Simulation summary

La4 Pt1 Sn3 (Pmm2)
functional: r2SCAN
net μ_spin (SOC): 0.50 μB per formula unit

Ac2 Ba1 K3 O6 (C2/m)
functional: r2SCAN
net μ_spin (SOC): 0.79 μB per formula unit

In2 Sn1 Sr5 (I4/mcm)
functional: r2SCAN
net μ_spin (SOC): 1.22 μB per formula unit

Al4 Fe3 Pt1 (P4/mmm)
functional: r2SCAN
net μ_spin (SOC): 2.80 μB per formula unit

Bi1 Cu5 Y12 (Immm)
functional: r2SCAN
net μ_spin (SOC): 1.27 μB per formula unit

Ba1 Ge1 Ir1 Mg2 (P4/mmm)
functional: r2SCAN
net μ_spin (SOC): 0.55 μB per formula unit

Ca12AuZn6 (Im-3)
functional: r2SCAN
net μ_spin (SOC): 0.18 μB per formula unit

Co12 Hf2 P7 (P-6)
functional: r2SCAN
net μ_spin (SOC): 7.24 μB per formula unit

Al2 Bi1 Ca8 (Immm)
functional: r2SCAN
net μ_spin (SOC): 1.28 μB per formula unit

Au1 Ni2 Ta1 (I-4m2)
functional: r2SCAN
net μ_spin (SOC): 0.21 μB per formula unit

Bi2 Ir1 Y6 (P-62m)
functional: r2SCAN+rVV10
net μ_spin (SOC): 3.27 μB per formula unit

Al1 Au2 La2 (C2/m)
functional: r2SCAN
net μ_spin (SOC): 0.27 μB per formula unit

Ni12 Sn3 Zn1 (P4/mmm)
functional: r2SCAN
net μ_spin (SOC): 2.09 μB per formula unit

Hg1 K2 O12 Pu3 (P-1)
functional: r2SCAN+U
net μ_spin (SOC): 1.87 μB per formula unit

Pt1 Sc5 (C2/m)
functional: r2SCAN
net μ_spin (SOC): 1.17 μB per formula unit

Hf1 O9 V3 (Cc)
functional: r2SCAN+U
net μ_spin (SOC): 1.00 μB per formula unit